DFT results

LiVRuSi (No. 216)
functional: r2SCAN, quasi-harmonic to first order, at constant pressure, with the electrons' part, if any
heat capacity at constant pressure at 300 K (r2SCAN): 83.2 J/(mol K)

ErMn2Si2 (No. 139)
functional: r2SCAN, quasi-harmonic to first order, at constant pressure, with the electrons' part, if any
heat capacity at constant pressure at 300 K (r2SCAN): 112.5 J/(mol K)

Y2ZrN3 (P-3m1)
functional: r2SCAN, quasi-harmonic to first order, at constant pressure, with the electrons' part, if any
heat capacity at constant pressure at 300 K (r2SCAN): 124.2 J/(mol K)

LaFe4Al8 (No. 139)
functional: r2SCAN, quasi-harmonic to first order, at constant pressure, with the electrons' part, if any
heat capacity at constant pressure at 300 K (r2SCAN): 299 J/(mol K)

KSr2BiF8 (I4/mmm)
functional: r2SCAN, quasi-harmonic to first order, at constant pressure, with the electrons' part, if any
heat capacity at constant pressure at 300 K (r2SCAN): 282 J/(mol K)

Rh4Zn3Ge (No. 123)
functional: r2SCAN, quasi-harmonic to first order, at constant pressure, with the electrons' part, if any
heat capacity at constant pressure at 300 K (r2SCAN): 194.4 J/(mol K)

Ca2HfO4 (No. 55)
functional: r2SCAN, quasi-harmonic to first order, at constant pressure, with the electrons' part, if any
heat capacity at constant pressure at 300 K (r2SCAN): 142.1 J/(mol K)

Ti4CN3 (No. 166)
functional: r2SCAN, quasi-harmonic to first order, at constant pressure, with the electrons' part, if any
heat capacity at constant pressure at 300 K (r2SCAN): 148.8 J/(mol K)

cubic Na3Bi
functional: r2SCAN+rVV10, quasi-harmonic to first order, at constant pressure, with the electrons' part, if any
heat capacity at constant pressure at 300 K (r2SCAN): 104.4 J/(mol K)

AlSbO4 (P2/c)
functional: r2SCAN, quasi-harmonic to first order, at constant pressure, with the electrons' part, if any
heat capacity at constant pressure at 300 K (r2SCAN): 102.6 J/(mol K)

Zr36Ni11BiN12 (No. 25)
functional: r2SCAN, quasi-harmonic to first order, at constant pressure, with the electrons' part, if any
heat capacity at constant pressure at 300 K (r2SCAN): 1374 J/(mol K)

CdMn4S5 (No. 87)
functional: r2SCAN, quasi-harmonic to first order, at constant pressure, with the electrons' part, if any
heat capacity at constant pressure at 300 K (r2SCAN): 242 J/(mol K)